When O3-ScNaO2 is calculated with LDA, the calculated smallest direct gap is 4.772 eV.

We ran HSE06@PBE on beta-silicon nitride (P63 before optimization) and found that its calculated smallest direct gap is 5.961 eV. As measured, Si3N4 (c (cubic), Fd-3m) has a band gap of 4.8 eV.